YIn3Se4 (R-3m); r²SCAN+rVV10; average second-order on-site IFC of Y atoms 120 N/m; average second-order on-site IFC of In atoms 43 N/m; average second-order on-site IFC of Se atoms 72 N/m
Dy₂Fe₂Si₂C (C2/m, no. 12); r²SCAN; average second-order on-site IFC of Dy atoms 139 N/m; average second-order on-site IFC of Fe atoms 251 N/m; average second-order on-site IFC of Si atoms 161 N/m; average second-order on-site IFC of C atoms 247 N/m
Cu2CdSnTe2Se2 (Fmm2); r²SCAN+rVV10; average second-order on-site IFC of Cu atoms 62 N/m; average second-order on-site IFC of Cd atoms 79 N/m; average second-order on-site IFC of Sn atoms 156 N/m; average second-order on-site IFC of Te atoms 126 N/m; average second-order on-site IFC of Se atoms 115 N/m
SrAg2Si2 (I4/mmm); r²SCAN; average second-order on-site IFC of Sr atoms 80 N/m; average second-order on-site IFC of Ag atoms 62 N/m; average second-order on-site IFC of Si atoms 116 N/m
Ba₂Fe(BO₃)₂ (P1̄, no. 2); r²SCAN+U; average second-order on-site IFC of Ba atoms 117 N/m; average second-order on-site IFC of Fe atoms 141 N/m; average second-order on-site IFC of B atoms 586 N/m; average second-order on-site IFC of O atoms 278 N/m
CaBe2Ge2-type LaNi₂As₂; r²SCAN; average second-order on-site IFC of La atoms 108 N/m; average second-order on-site IFC of Ni atoms 92 N/m; average second-order on-site IFC of As atoms 143 N/m
Sr3NiPtO6 (R-3c); r²SCAN+U; average second-order on-site IFC of Sr atoms 125 N/m; average second-order on-site IFC of Ni atoms 106 N/m; average second-order on-site IFC of Pt atoms 721 N/m; average second-order on-site IFC of O atoms 171 N/m
Sr₄Ru₃O₁₀ (Cmce, no. 64); r²SCAN; average second-order on-site IFC of Sr atoms 102 N/m; average second-order on-site IFC of Ru atoms 444 N/m; average second-order on-site IFC of O atoms 160 N/m
luzonite-type In₀.₂₅Ga₀.₇₅N; r²SCAN; average second-order on-site IFC of In atoms 294 N/m; average second-order on-site IFC of Ga atoms 273 N/m; average second-order on-site IFC of N atoms 281 N/m
AuGaSe₂ (Cc, no. 9); r²SCAN+rVV10; average second-order on-site IFC of Au atoms 99 N/m; average second-order on-site IFC of Ga atoms 146 N/m; average second-order on-site IFC of Se atoms 147 N/m
Ti₃TaC₄ (Pm3̄m, no. 221); r²SCAN; average second-order on-site IFC of Ti atoms 255 N/m; average second-order on-site IFC of Ta atoms 324 N/m; average second-order on-site IFC of C atoms 259 N/m
SrInAs (Pnma); r²SCAN+rVV10; average second-order on-site IFC of Sr atoms 55 N/m; average second-order on-site IFC of In atoms 106 N/m; average second-order on-site IFC of As atoms 88 N/m
BaCaSbF7 (P21/c); r²SCAN; average second-order on-site IFC of Ba atoms 92 N/m; average second-order on-site IFC of Ca atoms 136 N/m; average second-order on-site IFC of Sb atoms 275 N/m; average second-order on-site IFC of F atoms 78 N/m
AgIn5S8 (F-43m); r²SCAN; average second-order on-site IFC of Ag atoms 57 N/m; average second-order on-site IFC of In atoms 123 N/m; average second-order on-site IFC of S atoms 120 N/m
quadruple perovskite LaCu₃Ru₄O₁₂; r²SCAN; average second-order on-site IFC of La atoms 151 N/m; average second-order on-site IFC of Cu atoms 238 N/m; average second-order on-site IFC of Ru atoms 386 N/m; average second-order on-site IFC of O atoms 188 N/m
Ag₂CuPtO₄ (P2/m, no. 10); r²SCAN; average second-order on-site IFC of Ag atoms 108 N/m; average second-order on-site IFC of Cu atoms 214 N/m; average second-order on-site IFC of Pt atoms 707 N/m; average second-order on-site IFC of O atoms 240 N/m
BaGd2S4 (Pnma); r²SCAN+rVV10; average second-order on-site IFC of Ba atoms 76 N/m; average second-order on-site IFC of Gd atoms 134 N/m; average second-order on-site IFC of S atoms 96 N/m
Co₂GeO₃ (P1̄, no. 2); r²SCAN+U; average second-order on-site IFC of Co atoms 160 N/m; average second-order on-site IFC of Ge atoms 261 N/m; average second-order on-site IFC of O atoms 182 N/m
La₅B₄N₉ (Pbcm, no. 57); r²SCAN; average second-order on-site IFC of La atoms 168 N/m; average second-order on-site IFC of B atoms 498 N/m; average second-order on-site IFC of N atoms 301 N/m
Zn₂GeSiAs₄ (I4̄2m, no. 121); r²SCAN; average second-order on-site IFC of Zn atoms 120 N/m; average second-order on-site IFC of Ge atoms 169 N/m; average second-order on-site IFC of Si atoms 190 N/m; average second-order on-site IFC of As atoms 174 N/m
Ag₂MnSiSe₄ (Pmn2₁, no. 31); r²SCAN+rVV10; average second-order on-site IFC of Ag atoms 52 N/m; average second-order on-site IFC of Mn atoms 93 N/m; average second-order on-site IFC of Si atoms 231 N/m; average second-order on-site IFC of Se atoms 134 N/m
MgVO₂ (R3̄m, no. 166); r²SCAN+U; average second-order on-site IFC of Mg atoms 183 N/m; average second-order on-site IFC of V atoms 242 N/m; average second-order on-site IFC of O atoms 195 N/m
high-pressure clinoenstatite (MgSiO₃); r²SCAN; average second-order on-site IFC of Mg atoms 174 N/m; average second-order on-site IFC of Si atoms 735 N/m; average second-order on-site IFC of O atoms 333 N/m
LuWO₄Cl (P1̄, no. 2); r²SCAN; average second-order on-site IFC of Lu atoms 198 N/m; average second-order on-site IFC of W atoms 1052 N/m; average second-order on-site IFC of O atoms 285 N/m; average second-order on-site IFC of Cl atoms 71 N/m